Computed values

compound & symmetry & system & theory & remark & result \\
\hline
ordered Hf₀.₅Ti₀.₅F₄ & Cmmm & - & rev-vdW-DF2 & - & total magnetic moment per atom 0.0 Bohr magnetons per atom \\
CdCs₂Ge₄ & Imm2 & - & r2SCAN, of the electrons alone, at long wavelengths & - & birefringence Δn 0.948; refractive index 2.484 \\
InMo₃Te₃ & P6₃/m & - & DFT-LDA & doubtful: it includes the strain energy of another functional's geometry & formation energy -0.2 eV per atom \\
AlBN₂ & R3m & -3% isotropic strain within the (11-20) plane & GGA-PBEsol & - & bulk modulus 289 GPa \\